With r²SCAN, we obtain for a neutral missing Zn atom (V_Zn) in La6Pd13Zn4 (Im-3m, cubic) (Zn-rich regime) a defect formation energy of 1.76 eV.

Calculations on a neutral missing Nb atom (V_Nb) in Cr3Si-type Nb3Pt (Nb-rich regime) with r²SCAN yield a defect formation energy of 2.31 eV.

With PBEsol, we obtain for a neutral missing La atom (V_La) (next to 7 Sn) in La4AlSn3 (Pmm2, orthorhombic) (supercell size: 32 atoms, reference: pure elements) a defect formation energy of 2.85 eV.

Calculations on a neutral B interstitial defect (B_i) in MgZrPd (P31m, trigonal) (supercell size: 27 atoms, reference: pure elements) with SCAN+rVV10 (remark: doubtful: it includes the strain energy of another functional's geometry) yield a defect formation energy of -0.12 eV.

Calculations on a neutral Ga vacancy in InGa7As8 (F-43m) (site 24g at 0.0 0.25 0.25, Ga-rich) with r²SCAN yield a defect formation energy of 3.52 eV.

With r2SCAN+U, we obtain for a neutral missing Ni atom (Va_Ni) in kagome-staircase Ni3V2O8 (Wyckoff 4a, (x, y, z) = (0, 0, 0), Ni-rich chemical potentials) a defect formation energy of 5.01 eV.

Calculations on a neutral Co-on-Si antisite (Co_Si) (next to 4 Co, 2 Ge, 4 Ru and 4 Si) in Ru3Co3Ge2Si4 (Amm2, orthorhombic) (supercell size: 36 atoms, reference: pure elements) with r²SCAN yield a defect formation energy of 0.46 eV.

With r²SCAN, we obtain for a neutral missing Ge atom (V_Ge) in Pd6Ge2S (P31m, trigonal) (supercell size: 27 atoms, reference: pure elements) a defect formation energy of 1.41 eV.

With r²SCAN, we obtain for a neutral missing N atom (V_N) in Sc4N2S3 (C2/m, monoclinic) (N-rich regime) a defect formation energy of 3.62 eV.

Calculations on a neutral missing Sb atom (V_Sb) in orthorhombic Sb2Se3 (Pnma, orthorhombic) (4c site (0.03, 0.25, 0.17), under Sb-rich conditions) with r2SCAN+rVV10 yield a defect formation energy of 2.21 eV.

Calculations on a neutral missing O atom (V_O) (site 1 of 2) in Hf4O (R-3, rhombohedral) (supercell size: 30 atoms, chemical potential limit: O-rich) with PBEsol yield a defect formation energy of 5.48 eV.

With vdW-DF-C09, we obtain for a neutral V-on-Au antisite in V2NiAu (P4/mmm) (32-atom cell, from the pure elements) (remark: doubtful: it includes the strain energy of another functional's geometry) a defect formation energy of 0.36 eV.

Calculations on a neutral Rh-on-Zn antisite in RhZnSn (F-43m) (24-atom cell, from the pure elements) with PET-OMAD-S (machine-learned potential) yield a defect formation energy of 0.64 eV.

With PET-OMAD-S (machine-learned potential), we obtain for a neutral Sc-on-Cu antisite (Sc_Cu) in Sc4IrNiCu2 (R-3m, rhombohedral) (supercell size: 32 atoms, reference: pure elements) a defect formation energy of 1.31 eV.

Calculations on a neutral missing Cu atom (V_Cu) in La2PdCuGe2 (P-6m2, hexagonal) (supercell size: 24 atoms, reference: pure elements) with r²SCAN yield a defect formation energy of 1.01 eV.

With r2SCAN+rVV10, we obtain for a neutral Bi vacancy in La3MgBi5 (P63/mcm) (site 4d at 1/3 2/3 0, Bi-rich) a defect formation energy of 0.91 eV.

Calculations on a neutral Sn-on-Ge antisite (site 2 of 4) in SnSi5C2Ge4 (P1) (24-atom cell, from the pure elements) with PET-OMat-S (machine-learned potential) yield a defect formation energy of 0.84 eV.

With HSE06+D3, we obtain for a neutral missing Se atom (V_Se) in WSe2 (P6_3/mmc, hexagonal) (Se-rich regime) a defect formation energy of 3.43 eV.

With HSE06, we obtain for a neutral missing Se atom (V_Se) (6-fold site) in a sheet of Mg2Al2S2Se3 (supercell size: 36 atoms, reference: pure elements) (remark: doubtful: it includes the strain energy of another functional's geometry) a defect formation energy of 4.25 eV.

With optB86b-vdW, we obtain for a neutral missing Cs atom (V_Cs) in Cs2NiCl5 (I4mm, tetragonal) (supercell size: 32 atoms, reference: pure elements) (remark: doubtful: it includes the strain energy of another functional's geometry) a defect formation energy of 5.26 eV.

Calculations on a neutral missing Cr atom (V_Cr) in Ta2CrRu (Fm-3m, cubic) (supercell size: 32 atoms, reference: pure elements) with MS-PBEl (remark: doubtful: it includes the strain energy of another functional's geometry) yield a defect formation energy of 1.91 eV.

Calculations on a neutral missing Se atom (V_Se) in zinc-blende CdSe (F-43m, cubic) (Se-rich regime) with r2SCAN+rVV10 yield a defect formation energy of 3.00 eV.

With BLYP, we obtain for a neutral missing Ca atom (V_Ca) in ordered Sr1.5Ca0.5Zn (P4/mmm, tetragonal) (supercell size: 24 atoms, reference: pure elements) (remark: doubtful: it includes the strain energy of another functional's geometry) a defect formation energy of 1.20 eV.

With rVV10, we obtain for a neutral missing Sn atom (V_Sn) (site 2 of 6) in CdSn6ZnO8 (Pm, monoclinic) (supercell size: 32 atoms, reference: pure elements) a defect formation energy of 2.05 eV.

Calculations on a neutral missing O atom (V_O) in brannerite-type ThTi2O6 (O-rich regime) with r²SCAN yield a defect formation energy of 5.55 eV.

With rev-vdW-DF2, we obtain for a neutral Se-on-S antisite (Se_S) in TaPtSSe3 (P3m1, trigonal) (supercell size: 24 atoms, reference: pure elements) (remark: doubtful: it includes the strain energy of another functional's geometry) a defect formation energy of 0.58 eV.

Calculations on a neutral missing In atom (V_In) (site 5 of 8) in In8PAs3Sb4 (Pm, monoclinic) (supercell size: 32 atoms, reference: pure elements) with rMS-RPBEl (remark: doubtful: it includes the strain energy of another functional's geometry) yield a defect formation energy of 2.32 eV.

Calculations on a neutral missing Ag atom (V_Ag) in Ag2ZnSnS2Te2 (Fmm2, orthorhombic) (supercell size: 32 atoms, reference: pure elements) with PET-OMat-S (machine-learned potential) yield a defect formation energy of 0.15 eV.

Calculations on a neutral missing vanadium atom (Va_V) in V5S4 (I4/m, tetragonal) (Wyckoff position 8h (0.3, 0.38, 0), in the V-rich limit) with r²SCAN yield a defect formation energy of 0.97 eV.

Calculations on a neutral Ti-on-Sn antisite in Ti6PdSn (Pm-3) (32-atom cell, from the pure elements) with PET-MAD-S 1.6 (machine-learned potential) yield a defect formation energy of 1.36 eV.

With BEEF-vdW, we obtain for a neutral missing H atom (V_H) in CsNa2H2F (Immm, orthorhombic) (supercell size: 30 atoms, reference: pure elements) (remark: doubtful: it includes the strain energy of another functional's geometry) a defect formation energy of 1.17 eV.

With PBEsol, we obtain for a neutral missing Mg atom (V_Mg) in ordered Ba2.5Sr2.5Mg (C2/m, monoclinic) (supercell size: 36 atoms, reference: pure elements) a defect formation energy of 0.64 eV.